Calculated properties

SevenNet-0 (machine-learned potential) predicts that BaO6Sb2 [P-31m] has a conventional cell volume of 147.3 Å³, a number of formula units Z of 1 and a volume per atom of 16.37 Å³. DFT (PBEsol) gives In2NP [P-4m2] a conventional cell volume (Z = 1) of 79.74 Å³ and a volume per atom of 19.93 Å³. MACE-MPA-0 (machine-learned potential) predicts that CrKS2 [P-3m1] has a cell volume V (4 atoms) of 83.39 Å³. hybrid DFT (HSE06) predicts that Rb2LiLuF6 [Fm-3m] has a unit cell volume (Z = 4) of 626.8 Å³.